Calculated properties

Within PET-OMat-S (machine-learned potential), HfZr₂MoN₄ in P2/m, No. 10 is found to have a unit cell volume of 91.98 Å³, a number of atoms in the cell of 8 and a volume per atom of 11.50 Å³.

Within HSEsol, Li₄BaSrTe₄ in P2/m, No. 10 is found to have a unit cell volume of 291.7 Å³ and a number of atoms in the cell of 10.

Cd₃HgSeTe₃ in Pmm2, No. 25 was studied in OFR2, where its conventional cell volume (8 atoms) equals 261.8 Å³.

SrCu2O4 in I41/a was studied in DFT-r2SCAN, where its cell volume (Z = 4) equals 337.6 Å³.

Within r2SCAN+rVV10, ZnAl₂GeSb₄ in P-42m, No. 111 is found to have a volume of the conventional unit cell of 229.4 Å³ and a number of formula units Z of 1.

Within DFT (LDA), CdI2-type hafnium(IV) selenide is found to have a unit cell volume (3 atoms) of 69.49 Å³ and a volume per atom of 23.16 Å³.

HfTiGe₂Si₂ in F222, No. 22 was studied in DFT-PBEsol, where its volume of the conventional unit cell (24 atoms) equals 376.1 Å³.

NaLuO2 in C2/c was studied in DFT-r2SCAN, where its unit cell volume (Z = 12) equals 617.3 Å³ and its volume per atom equals 12.86 Å³.

CdSiSe₃ in I-42d, No. 122 was studied in DFT-r2SCAN, where its unit-cell volume (Z = 8) equals 1089 Å³.

Within DFT-PBE, titanium orthosilicate (TiSiO₄) in C2, No. 5 is found to have a cell volume (24 atoms) of 458.4 Å³.

Within r2SCAN+rVV10, La2S3 in Pnma is found to have a unit cell volume of 500.4 Å³, a number of atoms in the cell of 20 and a volume per atom of 25.02 Å³.

TiVB₄ in Immm, No. 71 was studied in HISS, where its cell volume V equals 94.49 Å³, its number of formula units Z equals 2 and its volume per atom equals 7.874 Å³.

Sr2Al3Ga5S14 in P1 was studied in DFT-r2SCAN, where its cell volume V equals 588.1 Å³ and its number of formula units Z equals 1.

Within DFT-r2SCAN, BaNi₂Al₉ in P6/mmm, No. 191 is found to have a unit cell volume (Z = 1) of 214.1 Å³.

TiMnCoGe in F-43m, No. 216 was studied in DFT-r2SCAN, where its unit cell volume (16 atoms) equals 191.9 Å³.

Nb₅Ru₁₀AlB₄ in P4/m, No. 83 was studied in DFT-r2SCAN, where its cell volume (20 atoms) equals 260.2 Å³.

Within DFT-r2SCAN, La4Rh3 in I-43d is found to have a volume of the conventional unit cell of 724.9 Å³, a number of atoms in the cell of 28 and a volume per atom of 25.89 Å³.

Within DFT-r2SCAN, MgZnSi₂As₄ in I-4, No. 82 is found to have a conventional cell volume (16 atoms) of 359.2 Å³.

Within DFT-r2SCAN, NbVNi6 in Pmm2 is found to have a unit cell volume of 91.89 Å³ and a number of formula units Z of 1.

Ta₄Ru₅Al in P4/mmm, No. 123 was studied in DFT-r2SCAN, where its conventional cell volume (10 atoms) equals 152.7 Å³.

Sc3VO6 in R3 was studied in DFT-PBEsol, where its unit cell volume (hexagonal axes, 30 atoms) equals 333.1 Å³ and its volume per atom equals 11.10 Å³.

InAl₄P₃As₂ in R3m, No. 160 was studied in DFT-PBE, where its conventional cell volume (hexagonal axes, 30 atoms) equals 689.0 Å³ and its volume per atom equals 22.97 Å³.

LiAg2Cl6 in P321 was studied in DFT-PBEsol, where its conventional cell volume equals 191.3 Å³, its number of atoms in the cell equals 9 and its volume per atom equals 21.25 Å³.

Within DFT-r2SCAN, α-molybdenum monoboride is found to have a cell volume V (16 atoms) of 164.6 Å³.

Ga₅Al₃N₄As₄ in R3m, No. 160 was studied in DFT-r2SCAN, where its volume of the conventional unit cell (hexagonal axes) equals 793.1 Å³, its number of atoms in the cell equals 48 and its volume per atom equals 16.52 Å³.

Within DFT-r2SCAN, monoclinic nickel diphosphide is found to have a unit cell volume of 175.7 Å³ and a number of formula units Z of 4.

Within DFT-PBEsol, LuIrAl in P-62m, No. 189 is found to have a unit cell volume of 161.9 Å³, a number of formula units Z of 3 and a volume per atom of 17.99 Å³.

Ti₁₂AlIn₃N₄ in Im-3m, No. 229 was studied in MACE-MPA-0 (machine-learned potential), where its unit cell volume (40 atoms) equals 588.0 Å³.

Ba2AuSi in R3m was studied in OFR2, where its cell volume (hexagonal axes) equals 455.7 Å³ and its number of formula units Z equals 3.

Within DFT-r2SCAN, HfPtAl in Pnma, No. 62 is found to have a cell volume V (12 atoms) of 208.6 Å³ and a volume per atom of 17.38 Å³.

Within DFT (LDA), tetragonal thallium indium telluride is found to have a volume of the unit cell of 485.3 Å³, a number of formula units Z of 4 and a volume per atom of 30.33 Å³.

RuPtP in F-43m, No. 216 was studied in DFT-r2SCAN, where its unit-cell volume equals 173.1 Å³, its number of atoms in the cell equals 12 and its volume per atom equals 14.43 Å³.